Computed values

Task: estimate the r²SCAN result for In at the Ge position in CGeSi6 [No. 156] (1 in 4).
Answer: DOS within ~0.4 eV of EF 0.126 states/eV per atom

Task: estimate the PBEsol on HSE06 bands + spin-orbit coupling result for tetragonal germanium oxide (+0.5% biaxial strain in the (001) plane).
Answer: isotropic average of the electron mobility at T = 300 K 384.1 cm² V⁻¹ s⁻¹, mean mobility of electrons parallel to the strained plane at T = 300 K 339.9 cm² V⁻¹ s⁻¹ and μe at 300 K (⊥ strained plane) 472.6 cm² V⁻¹ s⁻¹